First-principles data

C₁₀H₁₆N₄O₈P₂ (space group No. 2) by r2SCAN+rVV10 => unit cell volume 712.8 Å³, number of formula units Z 2, volume per atom 8.910 Å³